compound	case	theory	remark	enthalpy of solution from the pure element [eV]	enthalpy of solution at saturation [eV]	volume change ΔV [Å³ per solute atom]
α-Hf	dilute Al solute	r2SCAN meta-GGA	it replaces Hf	-0.66	0.38	-7.4